First-principles data

tetragonal In4N3P [I-42m]; GGA-PBEsol; V/N: 18 Å³/atom
monoclinic TiSbCO5 [P21/c]; r2SCAN+U+rVV10; V/N: 12 Å³/atom